We ran HSE06 on Ba2GaNbO6 (space group Fm-3m) and found that its calculated direct gap E$_g$^dir is 4.83 eV.

When MgGaAlO4 (space group P4122) is calculated with HSE06, the calculated direct gap E$_g$^dir is 5.87 eV and the calculated band gap including spin-orbit coupling is 5.87 eV.

We ran HSE06 on calcite-type AlBO3 (space group R-3c) and found that its calculated direct gap E$_g$^dir is 8.07 eV.

We ran HSE06 on PaTiO4Cl (space group C2/m) and found that its calculated direct gap E$_g$^dir is 4.13 eV, its calculated band gap including spin-orbit coupling is 3.94 eV and its calculated minimum direct band gap with spin-orbit coupling is 4.08 eV.

We ran HSE06 on BaLaFeO$_4$ (space group I4mm) and found that its calculated direct gap E$_g$^dir is 3.49 eV.

When NaLi2Bi (space group Fm-3m) is calculated with HSE06, the calculated direct gap E$_g$^dir is 1.13 eV.

When AgCuGa$_2$O$_4$ (space group P-6m2) is calculated with HSE06, the calculated direct gap E$_g$^dir is 3.01 eV.

When RbPuO$_3$(SeO$_3$) (space group P1) is calculated with HSE06, the calculated direct gap E$_g$^dir is 2.98 eV.

We ran GLLB-SC on SrSn2Se4 (space group Fdd2) (on the r2SCAN+rVV10 structure) (remark: it relaxed far from the starting structure) and found that its calculated direct gap E$_g$^dir is 2.20 eV.

We ran HSE06 on K$_2$SnBr$_6$ (space group P4/mnc) and found that its calculated direct gap E$_g$^dir is 2.63 eV, its calculated band gap including spin-orbit coupling is 2.51 eV and its calculated minimum direct band gap with spin-orbit coupling is 2.51 eV.

We ran r2SCAN+rVV10 on Sr$_2$GaSbTe$_5$ (space group Cmc2$_1$) and found that its calculated direct gap E$_g$^dir is 0.98 eV and its calculated band gap including spin-orbit coupling is 0.56 eV.

We ran HSE06 on Sr$_2$YRuO$_6$ (space group P2$_1$/c) and found that its calculated direct gap E$_g$^dir is 2.56 eV.

We ran r2SCAN+rVV10 on RbCrGeSe$_3$ (space group P2$_1$/m) and found that its calculated direct gap E$_g$^dir is 0.96 eV.

We ran HSE06 on Ce$_2$HTe$_2$F (space group P-6m2) and found that its calculated direct gap E$_g$^dir is 2.28 eV.

When AlBr$_3$ (space group C2/m) is calculated with HSE06, the calculated direct gap E$_g$^dir is 4.89 eV and the calculated band gap including spin-orbit coupling is 4.74 eV.

When TlYHgF$_6$ (space group P312) is calculated with HSE06, the calculated direct gap E$_g$^dir is 4.42 eV, the calculated band gap including spin-orbit coupling is 4.25 eV and the calculated minimum direct band gap with spin-orbit coupling is 4.40 eV.